Calculated properties

| Compound | Symmetry | System | Functional | Remark | Result |
|---|---|---|---|---|---|
| tetragonal Al₂TeSe₂ | I4₁md | antisite tellurium on the selenium sublattice (TeSe), at the defect's most favorable μ limit | r²SCAN+rVV10 with HSE06 band edges | further charges may be stable | E_f(q = +2, EF = E_VBM) 0.94 eV; E_f(q = +1, EF = E_VBM) 0.34 eV; E_f(q = 0, EF = E_VBM) 0.14 eV; E_f(q = -1, EF = E_VBM) 3.32 eV; E_f(q = -2, EF = E_VBM) 6.34 eV; E_f(q = -3, EF = E_VBM) 9.97 eV |
| tetragonal Ca₂Ni₃PtSi₄ | P4̄m2 | - | DFT (r2SCAN) | - | 11 component of the elastic stiffness tensor in Voigt notation 207 GPa; 12 component of the elastic stiffness tensor in Voigt notation 59.3 GPa; 13 component of the elastic stiffness tensor in Voigt notation 98.2 GPa; 33 component of the elastic stiffness tensor in Voigt notation 204 GPa; 44 component of the elastic stiffness tensor in Voigt notation 78.6 GPa; 66 component of the elastic stiffness tensor in Voigt notation 29.0 GPa |
| Fm-3m Ag(100) on Fm-3m RbCl(100) | - | - | r²SCAN+rVV10 | - | shortest film–substrate distance 3.09 Å; interface dipole 1.22 eV |
| trigonal NiAg₄Al₅ | P3m1 | (0001) in-plane biaxial strain of -3% | DFT (PBEsol) | - | mean density of states in a window of roughly ±0.2 eV centred on EF 0.357 states/eV per atom; E_strain 15.35 meV atom⁻¹; avg. in-plane stress (+ = tension) -5.865 GPa |
| ScCu4In | F-43m | - | DFT (r2SCAN) | without LO-TO splitting | highest optical phonon frequency at Γ 305 1/cm |
| orthorhombic HfTi₂SiO₈ | Imm2 | - | DSH | - | calculated band gap 4.19 eV |
| HfTaP | Pnma | - | DFT (r2SCAN) | - | partial DOS of Hf 5d states at EF per eV and Hf atom 0.59; partial DOS of Ta 5d states at EF per eV and Ta atom 0.56; partial DOS of P 3p states at EF per eV and P atom 0.093 |
| orthorhombic Cu₃Si (tricopper silicide) | Cmmm | - | DFT (r2SCAN) | - | 11 component of the elastic stiffness tensor in Voigt notation 285 GPa; 12 component of the elastic stiffness tensor in Voigt notation 150 GPa; 13 component of the elastic stiffness tensor in Voigt notation 83.0 GPa; 22 component of the elastic stiffness tensor in Voigt notation 181 GPa; 23 component of the elastic stiffness tensor in Voigt notation 155 GPa; 33 component of the elastic stiffness tensor in Voigt notation 203 GPa |
| NbP2 | C2/m | -0.5% biaxial strain in the (001) plane | DFT (PBEsol) | - | E_strain 0.801 meV atom⁻¹; avg. in-plane stress (+ = tension) -1.629 GPa |
| rhombohedral HgGa₄As₄Se | R3m | holes | HSE06 + spin-orbit coupling | - | Seebeck coefficient at 600 K and a carrier concentration of 1e+18 cm⁻³ 506 μV K⁻¹; Seebeck coefficient at 600 K and a carrier concentration of 1e+19 cm⁻³ 315 μV K⁻¹; Seebeck coefficient at 600 K and a carrier concentration of 1e+20 cm⁻³ 154 μV K⁻¹; Seebeck coefficient at 600 K and a carrier concentration of 1e+21 cm⁻³ 67 μV K⁻¹ |
| tetragonal AgCd₂AlSe₄(001) surface | I4̄2m | outermost layer a half layer of Cd, subsurface 2 Se, from the bulk band edges | hybrid DFT (HSE06) | - | surface electron affinity χ 4.18 eV |
| AuF3 | R-3c | - | hybrid DFT (HSE06) | - | maximum magnitude of the atomic-sphere moment μ(Au) 0.85 Bohr magnetons |